Calculated properties

1. Ga4Se3S [Cm], Cm order with 50% unlike pairs: TM (remark: doubtful: it includes the strain energy of another functional's geometry) energy relative to the Cm order with 39% unlike pairs -1.510 meV/atom